Computed values

When TlBa$_{5}$Ge$_{2}$ [I4/mcm] is calculated with r2SCAN, the unit cell volume (Z = 4) is 1316 Å³. When Al2B2NAs3 [Amm2] is calculated with r2SCAN, the volume of the conventional unit cell is 246.5 Å³ and the number of atoms in the cell is 16. When Ga$_{2}$ZnSiAs$_{4}$ [I$\bar{4}$2m] is calculated with r2SCANh, the unit cell volume is 352.0 Å³, the number of atoms in the cell is 16 and the volume per atom is 22.00 Å³. We ran PBEsol on BaPdSb [P63/mmc] and found that its unit cell volume (Z = 2) is 174.0 Å³. We ran PET-OMat-S (machine-learned potential) on AlBNP [Pmm2] (remark: doubtful: it relaxed to a cell whose proportions differ from the given one's by over 8%) and found that its volume of the unit cell is 45.45 Å³ and its number of atoms in the cell is 4. When SC16 GaAs is calculated with GFN1-xTB (tight binding), the unit cell volume is 353.4 Å³ and the number of formula units Z is 8. When pyrite-type PdSe$_{2}$ is calculated with AM05, the conventional cell volume is 233.3 Å³ and the number of formula units Z is 4. We ran PBEsol on Pb$_{5}$C$_{3}$Ge$_{2}$ [P3m1] and found that its volume of the unit cell (Z = 1) is 232.7 Å³ and its volume per atom is 23.27 Å³. We ran PBE on lanarkite-type MoPb$_{2}$O$_{5}$ and found that its unit cell volume is 594.8 Å³, its number of atoms in the cell is 32 and its volume per atom is 18.59 Å³. When Ba$_{2}$SeTe [P4/mmm] is calculated with PBEsol+D3, the cell volume V is 151.7 Å³ and the number of formula units Z is 1. When Mn2Ni2Al7 [C2/m] is calculated with PET-OMat-S (machine-learned potential), the unit cell volume is 300.4 Å³, the number of atoms in the cell is 22 and the volume per atom is 13.65 Å³. We ran SevenNet-0 (machine-learned potential) on ordered Sn$_{0.4}$Si$_{0.6}$ [Cm] and found that its unit cell volume is 517.4 Å³ and its number of atoms in the cell is 20. We ran PBEsol on AgMo [P4/mmm] and found that its conventional cell volume is 31.38 Å³ and its number of atoms in the cell is 2. When Ni$_{4}$Mn$_{4}$Co$_{4}$Cu$_{3}$Fe [I4mm] is calculated with PET-OMat-S (machine-learned potential), the unit cell volume is 370.6 Å³ and the number of formula units Z is 2. We ran MS1 on TlLi$_{3}$ [Fm$\bar{3}$m] and found that its volume of the conventional unit cell is 285.4 Å³, its number of formula units Z is 4 and its volume per atom is 17.84 Å³. We ran r2SCAN+rVV10 on CrZnO$_{4}$ [Cmcm] and found that its volume of the conventional unit cell (Z = 4) is 281.3 Å³.